Calculated properties

[r2SCAN] Pt3B2 (R-3c), (10-11) surface, ending in Pt over B: tensile surface stress averaged over directions = 2.1 N/m
[r2SCAN] intermetallic Hf3Zr3AlBi2 (P-62m, hexagonal): field gradient Vzz (Hf) = -2.41 ×10²¹ V/m², field gradient's asymmetry (Hf) = 0.26, quadrupole coupling size (Hf) = 196 MHz, highest NQR line (Hf) = 41.8 MHz, field gradient Vzz (Zr) = -8.78 ×10²¹ V/m², field gradient's asymmetry (Zr) = 0.51
[r2SCAN] Hf4CN3 (R-3m, rhombohedral): elastic constant (C11) = 504 GPa, elastic constant (C12) = 150 GPa, elastic constant (C13) = 163 GPa, elastic constant (C33) = 480 GPa, elastic constant (C44) = 200 GPa, elastic constant (C14) = -31.6 GPa
[r2SCAN] intermetallic Ti12CoGa3 (Pmm2, orthorhombic): states at the Fermi level per eV per atom of its element (Ti 3d) = 1.07, states at the Fermi level per eV per atom of its element (Co 3d) = 0.88, states at the Fermi level per eV per atom of its element (Ga 4s) = 0.013, states at the Fermi level per eV per atom of its element (Ga 4p) = 0.18